{"formula": "InGa3As4", "sg": "R3m", "xc": "r²SCAN", "volume [Å³/atom]": 24.2}
{"formula": "Na2AuH5", "sg": "I4mm", "xc": "PET-OMat-S (machine-learned potential)", "lowest ω_opt(Γ) (< 0 if imaginary) [cm^-1]": 101.9}
{"formula": "C2/m HgCdO2(100) on Pnnm RuAs2(010)", "xc": "r²SCAN+rVV10", "work of separation [J/m²]": 1.11, "minimum atom–atom distance between film and substrate [angstrom]": 1.71, "potential step due to the interface dipole [eV]": -0.12}
{"formula": "CoGa2Al6", "sg": "Immm", "xc": "r²SCAN", "bulk modulus [GPa]": 90}
{"formula": "tetragonal Na₂BeSiSe₄", "sg": "I-4", "xc": "r²SCAN shifted to the HSE06 gap", "direct absorption edge (α = 1 μm⁻¹) [eV]": 3.86, "calculated absorption onset energy minus bandgap [eV]": 0.17, "direct absorption edge (α = 10 μm⁻¹) [eV]": 4.29, "α_dir(589 nm) [per μm]": 0.00, "ideal solar cell efficiency for a 0.5 μm thick absorber with direct absorption only [%]": 0.3}
{"formula": "B2 LaZn", "case": "(110) facet, terminated by LaZn over LaZn", "xc": "r²SCAN", "direction-averaged surface stress (tensile positive) [N/m]": 1.5}
{"formula": "MnNiZn2", "sg": "I4/mmm", "case": "at 3 GPa", "xc": "r²SCAN+rVV10", "volume [Å³/atom]": 12.3}
{"formula": "triclinic C₂₆H₃₂B₂N₂P₂", "sg": "P-1", "xc": "r²SCAN+rVV10 shifted to the HSE06 gap", "refractive index at 589 nm in a direction 18° from the a axis": 1.63, "refractive index at 589 nm at 26° to the c axis": 1.85, "index of refraction at 589 nm along a principal axis tilted 37° from b": 1.91}
{"formula": "tetragonal ZrCuGeAs", "sg": "P4/nmm", "xc": "r²SCAN", "one-dimensional r.m.s. amplitude of vibration of zirconium atoms at 298 K [angstrom]": 0.064, "one-dimensional r.m.s. amplitude of vibration of copper atoms at 298 K [angstrom]": 0.093, "one-dimensional r.m.s. amplitude of vibration of germanium atoms at 298 K [angstrom]": 0.069, "one-dimensional r.m.s. amplitude of vibration of arsenic atoms at 298 K [angstrom]": 0.069}
{"formula": "tetragonal Ti₂CrIr₂CuAl₂", "sg": "P-4m2", "xc": "r²SCAN", "d(log moment)/d(log volume)": 2.12, "modulus of hydrostatic compression [GPa]": 184}
{"formula": "amorphous AlErO3 on GaN", "xc": "r²SCAN with hybrid band edges", "remark": "a learned potential made the glass; 4f levels left out", "VBO (GaN − AlErO₃) [eV]": 1.16}
{"formula": "Ba2CaC6O6N6", "sg": "R-3", "case": "holes", "xc": "r²SCAN + spin-orbit coupling", "remark": "The holes are so heavy that they may hop rather than move in bands, which the calculation assumes", "Seebeck coefficient (1e+18 cm⁻³ doping, 900 K) [uV/K]": 852, "Seebeck coefficient (1e+19 cm⁻³ doping, 900 K) [uV/K]": 653, "Seebeck coefficient (1e+20 cm⁻³ doping, 900 K) [uV/K]": 455, "Seebeck coefficient (1e+21 cm⁻³ doping, 900 K) [uV/K]": 256}
{"formula": "tetragonal K₂PtI₂Br₄", "sg": "I4/mmm", "xc": "r²SCAN+rVV10", "conduction-band density-of-states effective mass [m0]": 0.50, "effective density of states in the conduction band at room temperature [per cm³]": 8.9e+18, "energy separation between the two lowest conduction bands [eV]": 1.17, "hole effective mass [m0]": 1.0, "hole DOS effective mass [m0]": 3.0, "VB effective density of states at room temperature [per cm³]": 1.3e+20}
{"formula": "CaCu2Sn", "sg": "P63/mmc", "xc": "r²SCAN", "volume [Å³/atom]": 20.6}
{"formula": "tetragonal Nb₈Ni₂PdSb₄", "sg": "I-42m", "xc": "r²SCAN", "calculated E_g (with SOC) [eV]": 0.00}
{"formula": "monoclinic Mg₂In₆Bi", "sg": "C2/m", "xc": "r²SCAN", "CIE L*": 95, "color coordinate a*": 0.00, "colour coordinate b*": 0.00, "metric chroma C*_ab": 0.00}